Simulation summary

Crystal; Space group; Theory; Result
strontium magnesium tungstate; I4/m; r²SCAN+rVV10; cell volume (Z = 2) 244.6 Å³
NaLaPb2O6; P4/mmm; DFT (PBEsol); "cell volume 149.4 Å³; number of atoms in the cell 10; volume per atom 14.94 Å³"